Formula; Symmetry; Theory; Remark; Result
lautite (AsCuS); -; WC; -; "unit-cell volume 231.6 Å³; number of formula units Z 4"
Ge₂S₃SeSn₂; R3m; rev-vdW-DF2; -; unit-cell volume (hexagonal axes, 24 atoms) 581.6 Å³
Lu₂SnTe₄; Pnma; r²SCAN+rVV10; -; "unit-cell volume 896.0 Å³; number of formula units Z 4"
AlCuHg₂S₄; I4̄2m; r2SCAN; -; unit-cell volume (16 atoms) 350.3 Å³
SeSn₂Te; R3m; r²SCAN+rVV10; -; "unit-cell volume (hexagonal axes) 354.8 Å³; number of atoms in the cell 12; volume per atom 29.57 Å³"
As₂In₃P; Imm2; LDA; -; "unit-cell volume 320.4 Å³; number of formula units Z 2"
chalcopyrite copper aluminum diselenide; -; LAK; -; "unit-cell volume 360.6 Å³; number of formula units Z 4; volume per atom 22.54 Å³"
CdCu₂S₃SeSn; P1; PBEsol; -; "unit-cell volume 172.2 Å³; number of formula units Z 1"
sodium calcium orthosilicate; P2₁3; r2SCAN; -; unit-cell volume (32 atoms) 412.8 Å³
GeNb; F4̄3m; rev-vdW-DF2; -; "unit-cell volume 201.8 Å³; number of formula units Z 4; volume per atom 25.22 Å³"
GdTiO3; P63/mmc; PBEsol; -; "unit-cell volume 128.5 Å³; number of atoms in the cell 10; volume per atom 12.85 Å³"
MoS₇SeW₃; P3m1; GFN1-xTB (tight binding); -; "unit-cell volume 208.2 Å³; number of formula units Z 1; volume per atom 17.35 Å³"
HfIr₂SrTa; I4̄m2; r2SCAN; -; unit-cell volume (Z = 2) 218.7 Å³
Sb₄Se₃; R3̄m; rev-vdW-DF2; -; "unit-cell volume (hexagonal axes) 593.8 Å³; number of atoms in the cell 21"
Ag₂Br₈Po; C2/m; r²SCAN+rVV10; -; unit-cell volume (Z = 2) 735.2 Å³
CdMnSn; P4/nmm; r2SCAN; not the ground state; "unit-cell volume 129.6 Å³; number of atoms in the cell 6"
B₂CPaRh₂; I4/mmm; r2SCAN; -; unit-cell volume (Z = 2) 146.9 Å³
Mg(BF4)2; C2/m; r²SCAN+rVV10; -; "unit-cell volume 242.2 Å³; number of formula units Z 2"
rock-salt HfC; Fm-3m; LAK; -; unit-cell volume (8 atoms) 101.3 Å³
Al₂Mg₂S₃Te₂; P3̄m1; r²SCAN+D3(BJ); -; unit-cell volume (9 atoms) 214.6 Å³
AlW₅; C2/m; HSE06; -; "unit-cell volume (12 atoms) 187.7 Å³; volume per atom 15.64 Å³"
PtAu4Mg4; I4/mmm; PET-MAD-S 1.6 (machine-learned potential); -; unit-cell volume (18 atoms) 308.5 Å³
C₂S₂ScY₃; P3m1; r2SCAN; -; "unit-cell volume 145.9 Å³; number of formula units Z 1"
Li₂O₆Si₂Zn; P2; rigid-ion Morse (force field); -; "unit-cell volume 141.5 Å³; number of atoms in the cell 11"
Al₄Ba₂CuIr; Amm2; PET-OMat-S (machine-learned potential); -; unit-cell volume (Z = 2) 385.6 Å³
Al₂AsGa₂N₃; Cmm2; PET-OMat-S (machine-learned potential); -; "unit-cell volume 221.0 Å³; number of formula units Z 2"
RbBiMnTe3; P21/m; r²SCAN+rVV10; -; unit-cell volume (12 atoms) 444.7 Å³
NbO₄Ti; Cmmm; WC; -; "unit-cell volume 132.7 Å³; number of formula units Z 2; volume per atom 11.06 Å³"
Hf₃SSe₃Te₂; Cm; r²SCAN+rVV10; -; unit-cell volume (Z = 2) 484.2 Å³
InGeGaTe3; P3m1; SevenNet-0 (machine-learned potential); -; "unit-cell volume 176.6 Å³; number of atoms in the cell 6"
CdCuO₆Se₂; P2₁/c; vdW-DF2; -; unit-cell volume (40 atoms) 628.0 Å³
Li2CN2; I4/mmm; HSE06; -; unit-cell volume (Z = 2) 116.6 Å³